Simulation summary

SnPtS2Se2 [Pm] was studied in MACE-MPA-0+D3(BJ) (machine-learned potential), where its unit-cell volume equals 261.6 Å³ and its number of atoms in the cell equals 12.